Formula  Symmetry  Theory  Result
MgMn₃Pd₆  No. 2  DFT (r2SCAN)  average Bader volume of Mg 5.4 Å3; average Bader volume of Mn 11.5 Å3; average Bader volume of Pd 18.4 Å3
Br₈CsCu₂Mo  No. 12  r2SCAN+U+rVV10  average Bader volume of Cs 38.6 Å3; average Bader volume of Cu 14.4 Å3; average Bader volume of Mo 15.1 Å3; average Bader volume of Br 35.1 Å3
Y5Sb4As  I4/mmm  r2SCAN+rVV10  average Bader volume of Y 16.6 Å3; average Bader volume of Sb 41.4 Å3; average Bader volume of As 37.1 Å3
As₄Ca₅  No. 64  r2SCAN+rVV10  average Bader volume of Ca 14.6 Å3; average Bader volume of As 38.0 Å3
Cs2AgCuBr4Cl2  I4/mmm  r2SCAN+U+rVV10  average Bader volume of Cs 36.1 Å3; average Bader volume of Ag 17.3 Å3; average Bader volume of Cu 12.1 Å3; average Bader volume of Br 32.5 Å3; average Bader volume of Cl 30.1 Å3
dicobalt silicate  No. 74  r2SCAN+U  average Bader volume of Co 8.7 Å3; average Bader volume of Si 2.9 Å3; average Bader volume of O 12.2 Å3
FHoSe  No. 62  DFT (r2SCAN)  average Bader volume of Ho 14.6 Å3; average Bader volume of Se 35.4 Å3; average Bader volume of F 13.0 Å3
B₂MnMo₄Si  No. 140  DFT (r2SCAN)  average Bader volume of Mo 13.9 Å3; average Bader volume of Mn 9.6 Å3; average Bader volume of Si 14.0 Å3; average Bader volume of B 8.8 Å3
SrSbS3  Pnma  DFT (r2SCAN)  average Bader volume of Sr 18.4 Å3; average Bader volume of Sb 18.0 Å3; average Bader volume of S 26.8 Å3
LaPtSb  No. 194  r2SCAN+rVV10  average Bader volume of La 21.8 Å3; average Bader volume of Pt 26.7 Å3; average Bader volume of Sb 26.9 Å3
Ge₂IrRhSr₂  No. 72  r2SCAN+rVV10  average Bader volume of Sr 24.5 Å3; average Bader volume of Rh 18.9 Å3; average Bader volume of Ir 21.4 Å3; average Bader volume of Ge 28.6 Å3
H₆K₄Mg  No. 128  DFT (r2SCAN)  average Bader volume of K 23.3 Å3; average Bader volume of Mg 6.1 Å3; average Bader volume of H 18.6 Å3
SrSn2  R-3m  DFT (r2SCAN)  average Bader volume of Sr 22.3 Å3; average Bader volume of Sn 40.8 Å3
H₁₀Mg₃Ra₂  No. 12  DFT (r2SCAN)  average Bader volume of Ra 29.4 Å3; average Bader volume of Mg 5.9 Å3; average Bader volume of H 12.5 Å3
BaBi₅  No. 71  r2SCAN+rVV10  average Bader volume of Ba 28.8 Å3; average Bader volume of Bi 35.4 Å3
NaI  Fm-3m  r2SCAN+rVV10  average Bader volume of Na 10.2 Å3; average Bader volume of I 55.2 Å3
Al₂SiZr  No. 63  DFT (r2SCAN)  average Bader volume of Zr 15.7 Å3; average Bader volume of Al 12.1 Å3; average Bader volume of Si 26.6 Å3
AuBa₂PtZn₆  No. 225  DFT (r2SCAN)  average Bader volume of Ba 29.2 Å3; average Bader volume of Pt 26.5 Å3; average Bader volume of Au 27.2 Å3; average Bader volume of Zn 21.0 Å3
C₄ScTa₂Ti  No. 10  DFT (r2SCAN)  average Bader volume of Sc 8.5 Å3; average Bader volume of Ti 8.3 Å3; average Bader volume of Ta 10.7 Å3; average Bader volume of C 12.7 Å3
C₂₆H₃₀O₁₀  No. 2  r2SCAN+rVV10  average Bader volume of C 8.5 Å3; average Bader volume of H 6.2 Å3; average Bader volume of O 15.2 Å3
Au₄BiLa₂Zn  No. 164  DFT (r2SCAN)  average Bader volume of La 21.8 Å3; average Bader volume of Au 25.5 Å3; average Bader volume of Zn 17.6 Å3; average Bader volume of Bi 29.1 Å3
Ag₆Mg₆Sr  No. 71  DFT (r2SCAN)  average Bader volume of Sr 20.5 Å3; average Bader volume of Mg 10.1 Å3; average Bader volume of Ag 31.1 Å3
Fr2Na3I5  C2/m  r2SCAN+rVV10  average Bader volume of Fr 45.3 Å3; average Bader volume of Na 10.9 Å3; average Bader volume of I 60.0 Å3
BRhTa  No. 63  DFT (r2SCAN)  average Bader volume of Ta 11.8 Å3; average Bader volume of Rh 16.2 Å3; average Bader volume of B 8.6 Å3